Simulation summary

When monoclinic Tl2Pb3CeSe6 (C2/m) is calculated with r2SCAN+rVV10, the cell volume (Z = 2) is 711.1 Å³.
We ran SevenNet-l3i5 (machine-learned potential) on cubic AgNbO3 (Pm-3m) and found that its cell volume is 65.03 Å³ and its number of formula units Z is 1.
When CdBiS2I (C2/m) is calculated with DFT-PBEsol, the cell volume (Z = 4) is 522.1 Å³.
When tetragonal Ce2InO2 (I4/mmm) is calculated with DFT-PBEsol, the cell volume is 200.9 Å³, the number of atoms in the cell is 10 and the volume per atom is 20.09 Å³.
We ran DFT-PBE on antifluorite Na2O and found that its cell volume is 174.8 Å³ and its number of atoms in the cell is 12.
When tetragonal GdCr2Si2 (I4/mmm) is calculated with DFT-PBEsol, the cell volume is 154.8 Å³, the number of formula units Z is 2 and the volume per atom is 15.48 Å³.
We ran DFT-r2SCAN on monoclinic ordered Sr0.5Ca0.5S2 (P2/c) and found that its cell volume is 297.8 Å³ and its number of atoms in the cell is 12.
When rhombohedral HgPtO2 (R-3m) is calculated with DFT-PBE, the cell volume (hexagonal axes, 12 atoms) is 185.7 Å³.
We ran DFT-r2SCAN on NiNb4S8 (P63/mmc) and found that its cell volume (Z = 2) is 464.9 Å³ and its volume per atom is 17.88 Å³.
We ran DFT (LDA) on cubic BaSrNiSbO6 (F-43m) and found that its cell volume is 476.4 Å³, its number of atoms in the cell is 40 and its volume per atom is 11.91 Å³.
We ran DFT-PBEsol on pyrite-type CoSe2 and found that its cell volume (12 atoms) is 188.7 Å³ and its volume per atom is 15.72 Å³.
When A15 Ti3Sb is calculated with DFT-r2SCAN, the cell volume is 141.2 Å³ and the number of atoms in the cell is 8.